Calculated properties

trigonal CsRbHfF₆ (P-31c, trigonal) by r²SCAN -> E_form -3.67 eV per atom
Ta5Mo3 (P2/m) by r²SCAN -> E_form -0.17 eV per atom
trigonal TaNbC (P3m1, trigonal) by MS-B86bl (remark: doubtful: it includes the strain energy of another functional's geometry) -> E_form -0.58 eV per atom
tetragonal Mg₂HfIn (P4/mmm, tetragonal) by r²SCAN -> E_form -0.14 eV per atom
Sr3SnBi3 (Pnma) by r2SCAN+rVV10 -> E_form -0.85 eV per atom
monoclinic Na₂U₂VS₆ (C2/m, monoclinic) by r²SCAN -> E_form -1.64 eV per atom
tetragonal Ni₈Si (I4/mmm, tetragonal) by PBEsol -> E_form -0.22 eV per atom
D022 MoNi₃ (I4/mmm, tetragonal) by SCAN+rVV10 -> E_form -0.02 eV per atom
orthorhombic Rb₂Pt₃Te₄ (Fmmm, orthorhombic) by PBEsol -> E_form -0.56 eV per atom
orthorhombic RaSr₃Zr₄O₁₂ (Amm2, orthorhombic) by r²SCAN -> E_form -3.56 eV per atom
monoclinic Cs₂Ga₂Te₅ (C2/c, monoclinic) by PBEsol -> E_form -0.62 eV per atom
monoclinic Na₂ThSnS₄ (P2/m, monoclinic) by r²SCAN -> E_form -1.54 eV per atom
trigonal Co₃WN₅ (P3m1, trigonal) by r²SCAN -> E_form -0.03 eV per atom
monoclinic NiCoMnTe₃ (P2₁/m, monoclinic) by r2SCAN+rVV10 -> E_form -0.24 eV per atom
rhombohedral NaMn₃(CO₃)₄ (R32, rhombohedral) by r2SCAN+U -> E_form -1.81 eV per atom
Li3PaPu2Se6 (C2/m) by r²SCAN -> E_form -1.69 eV per atom
trigonal CsInNpBr₆ (P312, trigonal) by r2SCAN+rVV10 -> E_form -1.53 eV per atom
ThRhAs (F-43m) by MACE-MPA-0 (machine-learned potential) -> E_form -1.05 eV per atom
triclinic FrSbBrF₃ (P-1, triclinic) by r²SCAN -> E_form -2.35 eV per atom
trigonal MoVSSe₃ (P3m1, trigonal) by rev-vdW-DF2 -> E_form -0.66 eV per atom
C6H8N2OS (P21/c) by r2SCAN+rVV10 -> E_form -0.16 eV per atom
monoclinic Na₅BiO₅ (C2/m, monoclinic) by r²SCAN -> E_form -1.51 eV per atom
monoclinic Ag₃HgPO₄ (C2, monoclinic) by HSEsol -> E_form -1.08 eV per atom
tetragonal Zn₂OSe (P4₁2₁2, tetragonal) by r2SCAN+rVV10 -> E_form -1.12 eV per atom
triclinic SrAg₁₅CuCd₇Ge₈Se₃₂ (P1, triclinic) by HSEsol -> E_form -0.43 eV per atom
trigonal Hf₂Ni₆Ge (P-3m1, trigonal) by r²SCAN -> E_form -0.43 eV per atom
orthorhombic Ba₃AlS₄Cl (Pnma, orthorhombic) by r2SCAN+rVV10 -> E_form -2.34 eV per atom
tetragonal Y₄NbN₅ (I4, tetragonal) by r²SCAN -> E_form -1.76 eV per atom
CuAsF5 (P21/m) by r2SCAN+rVV10 -> E_form -1.95 eV per atom
chlorspodiosite (Ca₂(PO₄)Cl) by r²SCAN -> E_form -3.11 eV per atom
orthorhombic Pd₅PtGa₂ (Pbam, orthorhombic) by r²SCAN -> E_form -0.45 eV per atom
orthorhombic Sr₂SnAs₂ (Immm, orthorhombic) by r²SCAN -> E_form -0.95 eV per atom